monoclinic Sb3O4F in P2_1/c, monoclinic by hybrid DFT (HSE06) => computed Eg 3.99 eV